Within r²SCAN+rVV10, orthorhombic AlTaO4(010) with a monoclinic Ag2SiS3(001) overlayer is found to have a work of interfacial separation of 0.63 J m-2, a shortest interatomic distance across the interface of 2.30 Å and a dipole-induced potential shift at the interface of -0.36 eV.

cubic GaAs(111)B with a rhombohedral Bi2Se3(0001) overlayer was studied in r²SCAN+rVV10, where its work of interfacial separation equals 0.164 J m-2, its shortest interatomic distance across the interface equals 2.53 Å and its dipole-induced potential shift at the interface equals -0.352 eV.

Within r²SCAN+rVV10, trigonal GaPO4(0001) with a cubic Pb(111) overlayer, lattice match 3 (remark: this method failed a lab check: work of separation) is found to have a work of interfacial separation of 1.06 J m-2.

Within r²SCAN+rVV10, cubic Li2O(111) with a cubic Pb(111) overlayer (remark: this method failed a lab check: work of separation) is found to have a work of interfacial separation of 0.348 J m-2.

cubic TiNiSn(110) with an orthorhombic Gd3NbO7(100) overlayer was studied in r²SCAN+rVV10, where its work of interfacial separation equals 1.87 J m-2 and its shortest interatomic distance across the interface equals 1.89 Å.

Within r²SCAN+rVV10, Fm-3m Ca(100) on Pm-3m NbRh3(100) is found to have a work of interfacial separation of 2.92 J m-2, a shortest interatomic distance across the interface of 2.87 Å and an interfacial contact potential of -1.79 eV.

Pnma GeS(001) on Pc Ag2ZnSiO4(010) was studied in r²SCAN+rVV10, where its work of interfacial separation equals 0.86 J m-2, its shortest interatomic distance across the interface equals 1.85 Å and its dipole-induced potential shift at the interface equals -0.48 eV.

tetragonal CuPN2(110) with an orthorhombic Cu2CdSiSe4(010) overlayer was studied in r²SCAN+rVV10, where its work of interfacial separation equals 0.782 J m-2, its shortest interatomic distance across the interface equals 1.94 Å and its dipole-induced potential shift at the interface equals -0.468 eV.

Within r²SCAN+rVV10, cubic LiBr(100) with an orthorhombic Ta3S2(010) overlayer (remark: this method failed a lab check: work of separation) is found to have a work of interfacial separation of 0.209 J m-2.

Within r²SCAN+rVV10, tetragonal Dy2O2Te(103) with a cubic GaAs(110) overlayer is found to have a work of interfacial separation of 0.631 J m-2, a shortest interatomic distance across the interface of 1.99 Å and a dipole-induced potential shift at the interface of 0.793 eV.

trigonal PtSe2(0001) with a hexagonal V2GaC(0001) overlayer was studied in r²SCAN+rVV10, where its work of interfacial separation equals 2.50 J m-2, its shortest interatomic distance across the interface equals 2.37 Å and its interfacial contact potential equals 0.03 eV.

Within r²SCAN+rVV10, P-4m2 AlInAs2(100) [zincblende (110)] on P42/mnm TiO2(110) is found to have a work of interfacial separation of 0.699 J m-2, a shortest interatomic distance across the interface of 1.79 Å and a dipole-induced potential shift at the interface of -0.331 eV.

Within r²SCAN+rVV10, tetragonal WO3(001) with a cubic Cs2SnCl6(100) overlayer is found to have a work of interfacial separation of 0.14 J m-2, a shortest interatomic distance across the interface of 3.08 Å and a dipole-induced potential shift at the interface of -0.66 eV.

cubic Po(100) with a cubic Pd3Sn(110) overlayer, lattice match 2 was studied in r²SCAN+rVV10, where its work of interfacial separation equals 2.26 J m-2, its shortest interatomic distance across the interface equals 2.74 Å and its interfacial contact potential equals -0.225 eV.

TiN(001) on TaN-terminated TaN(10−11) (tungsten carbide type) was studied in r²SCAN+rVV10, where its work of separation (WoS) equals 2.21 J m-2, its W_adh (upper limit 2 × metal surface energy) equals 2.21 J m-2, its contact angle θ equals 76.0 degrees and its vertical distance across the interface equals 2.18 Å.

P63/mmc InSe(0001) on R3c Ag3AsS3(11-20) was studied in r²SCAN+rVV10, where its work of interfacial separation equals 0.288 J m-2, its shortest interatomic distance across the interface equals 2.71 Å and its dipole-induced potential shift at the interface equals -0.683 eV.

Within r²SCAN+rVV10, tetragonal CuInS2(101) with a rhombohedral SrCN2(01-12) overlayer, lattice match 3 is found to have a work of interfacial separation of 0.596 J m-2, a shortest interatomic distance across the interface of 2.19 Å and a dipole-induced potential shift at the interface of -1.08 eV.

Within r²SCAN+rVV10, Pm-3m BaMoO3(100) on Fm-3m NbC(100) is found to have a work of interfacial separation of 1.56 J m-2, a shortest interatomic distance across the interface of 2.12 Å and an interfacial contact potential of -0.443 eV.

Within r²SCAN+rVV10, cubic NdN(100) with a tetragonal Ba3In2O6(001) overlayer is found to have a work of interfacial separation of 0.63 J m-2, a shortest interatomic distance across the interface of 2.73 Å and a dipole-induced potential shift at the interface of -0.75 eV.

Within r²SCAN+rVV10, tetragonal Ba2ZrS4(001) with a cubic LaN(100) overlayer is found to have a work of interfacial separation of 0.66 J m-2, a shortest interatomic distance across the interface of 2.94 Å and a dipole-induced potential shift at the interface of -0.30 eV.

Within r²SCAN+rVV10, rhombohedral LaCuO2(01-12) with an orthorhombic ZrSi2(010) overlayer (remark: this method failed a lab check: work of separation) is found to have a work of interfacial separation of 1.61 J m-2.

orthorhombic PbZrO3(001) with a cubic PbSe(100) overlayer was studied in r²SCAN+rVV10, where its work of interfacial separation equals 1.15 J m-2, its shortest interatomic distance across the interface equals 2.62 Å and its dipole-induced potential shift at the interface equals 0.530 eV.

Within r²SCAN+rVV10, monoclinic Gd3BiO3(100) with a tetragonal Si3Ge(110) [diamond structure (100)] overlayer is found to have a work of interfacial separation of 1.12 J m-2, a shortest interatomic distance across the interface of 2.70 Å and a dipole-induced potential shift at the interface of 1.65 eV.

tetragonal Bi2O2Se(103) with a cubic Al(100) overlayer, lattice match 2 was studied in r²SCAN+rVV10 (remark: this method failed a lab check: work of separation), where its work of interfacial separation equals 1.24 J m-2.

Within r²SCAN+rVV10, cubic Ge(111) with a tetragonal Ba2ZrS4(001) overlayer is found to have a work of interfacial separation of 0.831 J m-2, a shortest interatomic distance across the interface of 2.32 Å and a dipole-induced potential shift at the interface of -1.86 eV.

Within r²SCAN+rVV10, cubic Cr(110) with a cubic HoHg(110) overlayer is found to have a work of interfacial separation of 3.16 J m-2, a shortest interatomic distance across the interface of 2.69 Å and an interfacial contact potential of -1.01 eV.

hexagonal Ti3Al(0001) with a cubic Ir2P(111) overlayer was studied in r²SCAN+rVV10, where its work of interfacial separation equals 4.63 J m-2, its shortest interatomic distance across the interface equals 2.37 Å and its interfacial contact potential equals 0.616 eV.

orthorhombic MgB4(101) with a rhombohedral RbNdS2(10-14) overlayer was studied in r²SCAN+rVV10, where its work of interfacial separation equals 1.33 J m-2 and its shortest interatomic distance across the interface equals 2.42 Å.

Within r²SCAN+rVV10, R-3m KNdS2(10-14) on P-3m1 CaMg2As2(10-11) is found to have a work of interfacial separation of 0.81 J m-2, a shortest interatomic distance across the interface of 2.47 Å and a dipole-induced potential shift at the interface of -0.53 eV.

Within r²SCAN+rVV10, P4/nmm SmSF(001) on R-3 CaSnF6(11-20) is found to have a work of interfacial separation of 0.92 J m-2, a shortest interatomic distance across the interface of 2.15 Å and a dipole-induced potential shift at the interface of -0.67 eV.

monoclinic La2Si2O7(011) with an orthorhombic Pd3B(001) overlayer was studied in r²SCAN+rVV10 (remark: this method failed a lab check: work of separation), where its work of interfacial separation equals 1.03 J m-2.

Within r²SCAN+rVV10, Rh(111) on fluorite-type PbF2(111) (remark: this method failed a lab check: a work of adhesion's change between two substrates) is found to have a work of separation (WoS) of 0.890 J m-2, a W_adh (upper limit 2 × metal surface energy) of 0.886 J m-2 and a contact angle θ of 132 degrees.